Within r2SCAN, Sr₃Al₄O₉ in P1̄, triclinic is found to have a nearest neighbours (Al–O) of 1.73 Å and a nearest neighbours (Sr–O) of 2.37 Å.
N on the B site in Sr₃BN₃ in P4/mmm, tetragonal (in the growth that favours it most) was studied in r2SCAN with HSE06 band edges, where its formation energy with Fermi level at valence band top (charge 0) equals 1.73 eV, its formation energy with Fermi level at valence band top (charge -1) equals 3.02 eV and its formation energy with Fermi level at valence band top (charge -2) equals 4.89 eV.